CoSbS3 (Pnma), S on Sb's site, in the growth that favours it most by r²SCAN with HSE06 band edges (remark: further charges may be stable) -> formation energy for EF in the middle of the band gap 1.36 eV
lanthanum disilicate (La2Si2O7) (P1), O interstitial, defect formation energy minimized over growth conditions by r²SCAN with HSE06 band edges (remark: further charges may be stable) -> formation energy for EF in the middle of the band gap 2.10 eV
4H-SiC (P63mc), Ta on Si's site, site 2a at 0 0 0, in the growth that favours it most by r²SCAN with HSE06 band edges (remark: further charges may be stable) -> formation energy for EF in the middle of the band gap 3.09 eV
Y2TeSe2 (Immm), Se vacancy, in the growth that favours it most by r²SCAN+rVV10 with HSE06 band edges (remark: further charges may be stable) -> formation energy for EF in the middle of the band gap 1.42 eV
YBiO3 (Pnma), Y vacancy, in the growth that favours it most by r²SCAN with HSE06 band edges -> formation energy for EF in the middle of the band gap -0.04 eV
double perovskite TaInSr2O6, La replacing Sr, defect formation energy minimized over growth conditions by r²SCAN with HSE06 band edges -> formation energy for EF in the middle of the band gap -0.52 eV
CuSrAs (P6_3/mmc), missing Cu atom, defect formation energy minimized over growth conditions by r²SCAN with HSE06 band edges -> formation energy for EF in the middle of the band gap -0.30 eV
BaAg2SnSe4 (I222), F on Se's site, in the growth that favours it most by r²SCAN+rVV10 with HSE06 band edges -> formation energy for EF in the middle of the band gap 1.58 eV
wurtzite indium arsenide (P6_3mc), C replacing As, defect formation energy minimized over growth conditions by r²SCAN+rVV10 with HSE06 band edges -> formation energy for EF in the middle of the band gap 2.62 eV
chalcopyrite CuBS2, Cu interstitial, defect formation energy minimized over growth conditions by r²SCAN with HSE06 band edges -> formation energy for EF in the middle of the band gap 3.13 eV
zinc-blende cadmium telluride (F-43m), In replacing Cd, defect formation energy minimized over growth conditions by r²SCAN+rVV10 with HSE06 band edges -> formation energy for EF in the middle of the band gap -0.01 eV
CdInPSe (R3m), N on Se's site, in the growth that favours it most by r²SCAN+rVV10 with HSE06 band edges -> formation energy for EF in the middle of the band gap 2.40 eV
Bi12GeO20 (I23), F on O's site, site 8c at 0.3 0.3 0.3, in the growth that favours it most by r²SCAN with HSE06 band edges -> formation energy for EF in the middle of the band gap -0.15 eV
Cu2AgPS4 (I-42m), Ag antisite on the Cu site, defect formation energy minimized over growth conditions by r²SCAN with HSE06 band edges -> formation energy for EF in the middle of the band gap 0.17 eV
Al4SiO8 (C2/m), B on Si's site, in the growth that favours it most by r²SCAN with HSE06 band edges -> formation energy for EF in the middle of the band gap 1.82 eV
alpha-germanium, Bi substitutional, defect formation energy minimized over growth conditions by r²SCAN with HSE06 band edges -> formation energy for EF in the middle of the band gap 1.35 eV
PaRbS3 (Pm-3m), N replacing S, defect formation energy minimized over growth conditions by r²SCAN+rVV10 with HSE06 band edges -> formation energy for EF in the middle of the band gap 1.58 eV
ordered Mg0.25Cd0.75S (P-43m), vanadium replacing Mg, defect formation energy minimized over growth conditions by r²SCAN+rVV10 with HSE06 band edges -> formation energy for EF in the middle of the band gap 0.48 eV
Sb2Te2S (R-3m), S antisite on the Te site, defect formation energy minimized over growth conditions by r²SCAN+rVV10 with HSE06 band edges -> formation energy for EF in the middle of the band gap 0.27 eV
CdIn4As4S (R3m), N on S's site, in the growth that favours it most by r²SCAN+rVV10 with HSE06 band edges -> formation energy for EF in the middle of the band gap 2.27 eV
V3IrO9 (C2/c), missing O atom, Wyckoff site 8f, x = 0.1, y = 0.39, z = 0.91, optimal growth conditions for forming this defect by r²SCAN with HSE06 band edges (remark: further charges may be stable) -> formation energy for EF in the middle of the band gap 2.04 eV
NdKS2 (R-3m), Co replacing Nd, defect formation energy minimized over growth conditions by r²SCAN+rVV10 with HSE06 band edges -> formation energy for EF in the middle of the band gap 1.70 eV
HgZnS2 (Pmn21), S on Hg's site, in the growth that favours it most by r²SCAN with HSE06 band edges (remark: further charges may be stable) -> formation energy for EF in the middle of the band gap 1.49 eV
Al2GaSb3 (Cc), missing Al atom, Wyckoff 4a (0.0, 0.42, 1.0), at the chemical potential limit that most favors the defect by r²SCAN+rVV10 with HSE06 band edges (remark: further charges may be stable) -> formation energy for EF in the middle of the band gap 1.75 eV